crystal & symmetry & system & method & remark & pair binding energy (negative = bound) [eV] \\
\hline
Cu10Sn5Te13I2 & P1 & far pair & DFT-PBEsol & - & -0.054 \\
NaTi7Al4N4 & P-3m1 & middle pair & HISS & doubtful: it includes the strain energy of another functional's geometry & 0.640 \\
Ca5LaAg4Ga2 & P4/mmm & middle pair & DFT (r2SCAN) & doubtful & -0.040 \\
Mg2GaHg5Te8 & I-42m & far pair & r2SCAN+D4 & doubtful: it includes the strain energy of another functional's geometry & 0.554 \\
AuAs2OF11 & P1 & close pair & PET-OMat-S (machine-learned potential) & doubtful: it includes the strain energy of another functional's geometry & 0.609 \\